First-principles data

Formula & Symmetry & Case & Functional & Result \\
\hline
trigonal Hf$_2$SnS$_5$Te & P3m1, No. 156 & ε$_{biax}$ = +3% in the (0001) plane & r2SCAN+D3(BJ) & energy relative to the unstrained cell 19.18 meV/atom; mean in-plane stress, positive in tension 4.196 GPa \\
tetragonal magnesium germanium nitride & I$\bar{4}$2d, No. 122 & under biaxial strain of -3.6% in the (110) plane, other dimensions fixed & r²SCAN & energy relative to the unstrained cell 39.83 meV/atom; mean in-plane stress, positive in tension -15.72 GPa \\
monoclinic NiPtAg$_4$Cu$_{10}$ & Pm, No. 6 & [001] axis strained by +3%, remaining dimensions unchanged & SevenNet-l3i5 (machine-learned potential) & energy relative to the unstrained cell 7.265 meV/atom; uniaxial stress, positive in tension 5.399 GPa \\
trigonal ditantalum silicide & P$\bar{3}$m1, No. 164 & ε$_{biax}$ = -3% in the (10$\bar{1}$0) plane & MACE-MPA-0 (machine-learned potential) & energy relative to the unstrained cell 21.76 meV/atom; mean in-plane stress, positive in tension -7.342 GPa \\
Ti4VGe3 & I4/mcm & -1.2% uniaxial strain along [110] & PET-OMAD-S (machine-learned potential) & energy relative to the unstrained cell 1.739 meV/atom; uniaxial stress, positive in tension -3.107 GPa \\
σ-Ta$_2$Al & P4$_2$/mnm, No. 136 & -0.5% [100] uniaxial strain & PET-MAD-S 1.6 (machine-learned potential) & energy relative to the unstrained cell 0.349 meV/atom; uniaxial stress, positive in tension -1.320 GPa \\
RuNiAl2 & P4/mmm & +2% biaxial strain in the (100) plane & PET-OMat-S (machine-learned potential) & energy relative to the unstrained cell 10.71 meV/atom; mean in-plane stress, positive in tension 6.443 GPa \\
Ag7Al3 & C2/m & +2.25% shear strain between [001] and [010] & r²SCAN & energy relative to the unstrained cell 1.610 meV/atom; shear stress 1.368 GPa \\